DFT results

Formula & Space group & Theory & Thermal expansion coefficient along the a axis at 300 K [ppm/K] & Thermal expansion coefficient along the b axis at 300 K [ppm/K] & Coefficient of thermal expansion (CTE) in the c direction at 300 K [ppm/K] \\
\hline
BiSr2 & I4/mmm & r2SCAN+rVV10 & 22.0 & 22.0 & 12.9 \\
Cr6Ge6Sc & Amm2 & r²SCAN & 8.8 & 23.0 & 22.0 \\